r2SCAN predicts that La₄N₂S₃ (Pnnm) has a highest phonon frequency of 537 cm-1, a highest longitudinal phonon frequency at gamma of 535 cm-1, a mean phonon frequency of 210 cm-1, a Debye temperature of the mean phonon frequency of 404 K, a widest phonon gap of 0 cm-1 and a zero point energy of 39.1 meV/atom.
r²SCAN+U gives LiInMo₃O₈ (P3m1) (remark: signs depend on the cell's orientation) a piezoelectric strain coefficient (d15) of -6.7 pC/N, a piezoelectric strain coefficient (d22) of 1.0 pC/N, a piezoelectric strain coefficient (d31) of -0.7 pC/N and a piezoelectric strain coefficient (d33) of 0.3 pC/N.
r²SCAN+rVV10 predicts that tetragonal sodium thiophosphate (P4̄2₁c) has a density of 2.28 g/cm³, an energy above competing phases of -51 meV/atom and a cohesive energy of 3.47 eV/atom. In experiments on Na3PS4 (cubic, I-43m), the density is 2.2 g/cm³ (approximate value).
r2SCAN predicts that the (10-11) surface of La2MgRuO6 (R-3) (ending in O over LaO, O and Ru and, on the other side, ending in Mg over O) has a mean surface energy of 1.71 J/m² and a mean tensile surface stress averaged over directions of -0.9 N/m.
PBEsol gives NaSr2LiCl6 (R3) an energy of formation of -2.25 eV per atom.
OFR2 predicts that Mg3Lu4Co2 (P2/m) has a calculated band gap of 0.00 eV.
HSE06 predicts that C₉H₆FeO₈ (P1̄) has a calculated least direct gap of 3.69 eV and a calculated band gap with spin-orbit coupling of 3.66 eV.
r²SCAN+rVV10 shifted to the HSE06 gap gives RbTmS₂ (R3̄m) a refractive index at 589 nm (across c) of 2.26 and a refractive index at 589 nm (along c) of 2.17.
r2SCAN gives Nb4AlC2As (P-6m2) an interband ε2 (0.5 eV) of 29, an interband ε2 (0.75 eV) of 43, an interband ε2 (1 eV) of 34, an interband ε2 (1.25 eV) of 30, an interband ε2 (1.5 eV) of 22 and an interband ε2 (2 eV) of 23.
r2SCAN gives a neutral Rh-on-Sn antisite in RhPtPdSn (Pmmm) (32-atom cell, from the pure elements) a defect formation energy of 2.38 eV.
r2SCAN gives aluminum thiophosphate (I4̄) (-1% biaxial strain in the (001) plane) a lattice constant a of 5.534 Å, a lattice constant c of 8.804 Å, a density of 2.293 g/cm³, a mean distance to the nearest neighbour of 2.085 Å, a shortest distance from P to its first shell of neighbours of 2.048 Å and a longest distance from P to its first shell of neighbours of 2.048 Å.
r²SCAN+rVV10 with HSE06 band edges gives hexagonal AgCoO₂(0001) with a rhombohedral ZnSnF₆(011̄2) overlayer a valence offset (film less substrate) of -4.55 eV and a conduction offset (film less substrate) of -1.02 eV.